Simulation summary

CsEu(SO4)2 (P-3) by r2SCAN -> mean Bader charge (Cs) 0.93 e, mean Bader charge (Eu) 2.25 e, mean Bader charge (S) 4.10 e, mean Bader charge (O) -1.42 e
Ba11In6O3 (I4/mcm) by r2SCAN -> mean Bader charge (Ba) 1.15 e, mean Bader charge (In) -1.37 e, mean Bader charge (O) -1.50 e
AlPtTe₄ (C2/m) by r2SCAN+rVV10 -> mean Bader charge (Pt) -0.40 e, mean Bader charge (Al) 1.89 e, mean Bader charge (Te) -0.37 e
Ru₄Ca₃Si₄ (I-43m) by r2SCAN -> mean Bader charge (Ca) 1.40 e, mean Bader charge (Ru) -1.21 e, mean Bader charge (Si) 0.16 e
Bi₂PrRb₃Se₆ (C2/m) by r2SCAN+rVV10 -> mean Bader charge (Rb) 0.79 e, mean Bader charge (Pr) 1.90 e, mean Bader charge (Bi) 1.20 e, mean Bader charge (Se) -1.11 e
GaIrNb (P-6m2) by r2SCAN -> mean Bader charge (Nb) 1.25 e, mean Bader charge (Ir) -1.35 e, mean Bader charge (Ga) 0.09 e
USc₃Rb₄Te₈ (R-3m) by r2SCAN+rVV10 -> mean Bader charge (Rb) 0.77 e, mean Bader charge (Sc) 1.72 e, mean Bader charge (U) 1.71 e, mean Bader charge (Te) -1.24 e
Li2MgPd3O8 (R-3m) by r2SCAN -> mean Bader charge (Li) 0.91 e, mean Bader charge (Mg) 1.75 e, mean Bader charge (Pd) 1.48 e, mean Bader charge (O) -1.00 e
UMgRb₂Te₄ (P2/m) by r2SCAN+rVV10 -> mean Bader charge (Rb) 0.77 e, mean Bader charge (Mg) 1.65 e, mean Bader charge (U) 1.79 e, mean Bader charge (Te) -1.25 e
Pb₃Mg₃TeO₁₄P₂ (P321) by r2SCAN -> mean Bader charge (Pb) 1.49 e, mean Bader charge (Mg) 1.76 e, mean Bader charge (P) 3.86 e, mean Bader charge (Te) 3.46 e, mean Bader charge (O) -1.50 e
Rh₄Mg₃La (P4/mmm) by r2SCAN -> mean Bader charge (La) 1.15 e, mean Bader charge (Mg) 1.57 e, mean Bader charge (Rh) -1.47 e
CdOH (C2/m) by r2SCAN+rVV10 -> mean Bader charge (Cd) 0.68 e, mean Bader charge (O) -1.24 e, mean Bader charge (H) 0.55 e
Pt₂YGe₃ (C2/m) by r2SCAN -> mean Bader charge (Y) 1.78 e, mean Bader charge (Pt) -1.20 e, mean Bader charge (Ge) 0.21 e
Np₃LiNa₃Se₈ (R-3m) by r2SCAN+rVV10 -> mean Bader charge (Na) 0.86 e, mean Bader charge (Li) 0.91 e, mean Bader charge (Np) 1.90 e, mean Bader charge (Se) -1.15 e
RbNaCd2Sb2 (P-3m1) by r2SCAN+rVV10 -> mean Bader charge (Rb) 0.76 e, mean Bader charge (Na) 0.82 e, mean Bader charge (Cd) 0.17 e, mean Bader charge (Sb) -0.96 e
Pd₃NiHf₃As₄ (Pm) by r2SCAN -> mean Bader charge (Hf) 1.72 e, mean Bader charge (Ni) -0.18 e, mean Bader charge (Pd) -0.46 e, mean Bader charge (As) -0.90 e
NiAg₃F₆ (P2₁/c) by r2SCAN+U -> mean Bader charge (Ag) 0.94 e, mean Bader charge (Ni) 1.51 e, mean Bader charge (F) -0.72 e
InAu₄Sr (F-43m) by r2SCAN -> mean Bader charge (Sr) 1.42 e, mean Bader charge (Au) -0.44 e, mean Bader charge (In) 0.34 e
Rb2FeSbF6 (I4/mmm) by r2SCAN+U -> mean Bader charge (Rb) 0.91 e, mean Bader charge (Fe) 1.59 e, mean Bader charge (Sb) 1.54 e, mean Bader charge (F) -0.83 e
AcIn₂TlBr₆ (R3) by r2SCAN+rVV10 -> mean Bader charge (Tl) 0.69 e, mean Bader charge (In) 0.73 e, mean Bader charge (Ac) 2.16 e, mean Bader charge (Br) -0.72 e
GaTlSe₂ (I4/mcm) by r2SCAN+rVV10 -> mean Bader charge (Tl) 0.58 e, mean Bader charge (Ga) 1.07 e, mean Bader charge (Se) -0.82 e
InZn₂Sr₃ (P4/mmm) by r2SCAN -> mean Bader charge (Sr) 1.25 e, mean Bader charge (Zn) -1.23 e, mean Bader charge (In) -1.30 e
NiMg₂CaBa (P4/mmm) by r2SCAN -> mean Bader charge (Ba) 0.83 e, mean Bader charge (Ca) 1.12 e, mean Bader charge (Mg) 0.86 e, mean Bader charge (Ni) -3.66 e
BaBiBS4 (P21/m) by r2SCAN -> mean Bader charge (Ba) 1.52 e, mean Bader charge (Bi) 1.42 e, mean Bader charge (B) 1.62 e, mean Bader charge (S) -1.14 e
Sn₂Sr₆Si (P-62m) by r2SCAN -> mean Bader charge (Sr) 1.27 e, mean Bader charge (Sn) -2.51 e, mean Bader charge (Si) -2.59 e
Mg₂B₂₅ (P-4n2) by r2SCAN -> mean Bader charge (Mg) 1.68 e, mean Bader charge (B) -0.13 e
Ga₅Co (I4/mcm) by r2SCAN -> mean Bader charge (Co) -0.52 e, mean Bader charge (Ga) 0.10 e
Zr₂MnNa₂S₆ (C2/m) by r2SCAN -> mean Bader charge (Na) 0.87 e, mean Bader charge (Mn) 1.29 e, mean Bader charge (Zr) 2.22 e, mean Bader charge (S) -1.25 e
SnGa₄Ag (C2/m) by r2SCAN -> mean Bader charge (Ag) -0.45 e, mean Bader charge (Ga) 0.14 e, mean Bader charge (Sn) -0.12 e
Ba3Pd2Sb3 (Cmcm) by r2SCAN+rVV10 -> mean Bader charge (Ba) 1.29 e, mean Bader charge (Pd) -0.73 e, mean Bader charge (Sb) -0.80 e
Y3Mg3PdAg2 (P-62m) by r2SCAN -> mean Bader charge (Y) 1.57 e, mean Bader charge (Mg) 1.28 e, mean Bader charge (Pd) -3.44 e, mean Bader charge (Ag) -2.56 e
GaCuIrBa (R3m) by r2SCAN -> mean Bader charge (Ba) 1.23 e, mean Bader charge (Ir) -1.33 e, mean Bader charge (Cu) -0.15 e, mean Bader charge (Ga) 0.25 e